monoclinic TcC₄H₆S₄ (C2/m) by r²SCAN+rVV10 shifted to the HSE06 gap => theoretical onset above band gap 0.28 eV, onset of direct absorption at 10 per μm 2.67 eV, direct absorption at 589 nm 0.00 per μm, efficiency of an ideal solar cell 0.5 μm thick by direct absorption 9.5 %